r2SCAN meta-GGA predicts that tetragonal Co8Si (I4/mmm) has a D_calc of 8.49 g/cm3, an E_compound − E_competing phases of 58 meV atom⁻¹, an E_coh per atom of 4.77 eV per atom and a DOS at E_F of 0.64 per eV per atom.
r2SCAN+rVV10 gives PdAuO2 (C2/m) a D_calc of 10.19 g/cm3, an E_compound − E_competing phases of 52 meV atom⁻¹, an E_coh per atom of 3.81 eV per atom and a DOS at E_F of 0.09 per eV per atom.
r2SCAN meta-GGA predicts that trigonal InCu3O6 (P-3m1) has a D_calc of 6.07 g/cm3, an E_compound − E_competing phases of 100 meV atom⁻¹, an E_coh per atom of 3.94 eV per atom and a DOS at E_F of 0.04 per eV per atom.
r2SCAN meta-GGA gives orthorhombic FeSrN3 (Cmcm) (remark: elastically unstable) a D_calc of 4.46 g/cm3.